Computed values

Compound  Symmetry  System  Functional  Coefficient of the T-linear term in the electronic heat capacity [mJ/(mol K²)]
RhPt2Sn  No. 123  under uniaxial strain of -1.2% in the [110] direction  PBEsol+DMFT  7.064
YNiAlGa  No. 36  -  PBEsol+DMFT  3.780
(110)-oriented MoAl surface  No. 227  film 4.4 angstroms in thickness  PBEsol+DMFT  6.176
VSi2  P6222  on the lattice of HfSi2  PBEsol+DMFT  8.556
Er2Ni2Al  No. 71  -  PBEsol+DMFT  7.365
Ni8Ag  I4/mmm  -  PBEsol+DMFT  204.21
TaTi2N3  No. 155  -  PBEsol+DMFT  12.636
CrMo3Ru2  No. 166  (11-20) plane strained biaxially by -1.2%  PBEsol+DMFT  8.268
Mo2Si  No. 164  -  PBEsol+DMFT  4.842
YTi2Ru3  No. 123  -  PBEsol+DMFT  5.574
AlRh2Ni  P4/mmm  -  PBEsol+DMFT  12.496
Co2Cu5Al  No. 166  under uniaxial strain of -0.75% in the [0001] direction  PBEsol+DMFT  71.464
Ta2Ru  No. 12  -  PBEsol+DMFT  5.235
(10-10)-oriented Ta2VFe3 surface  No. 194  film 4.2 angstroms in thickness  PBEsol+DMFT  30.186
CoPtW2P4  P-3m1  on the lattice of CoNiW2P4  PBEsol+DMFT  6.496
BaSrCu3O5  No. 38  -  PBEsol+DMFT  11.13
manganese aluminum (MnAl)  No. 123  at 10 GPa  PBEsol+DMFT  38.32
MnFeCoNi  No. 160  (0001) plane strained biaxially by +3%  PBEsol+DMFT  49.92
Hf2VSe4Te2  No. 12  at 1.5 GPa  PBEsol+DMFT  57.726
Mn2Zr2CGe2  I4/mmm  -  PBEsol+DMFT  55.377
ZrTiAs  No. 139  -  PBEsol+DMFT  4.368
Ru2Ni2GeSi  P4mm  -  PBEsol+DMFT  41.790
ScNi2Ga  Cmcm  -  PBEsol+DMFT  6.048
Hf4NbMo  No. 65  -  PBEsol+DMFT  16.608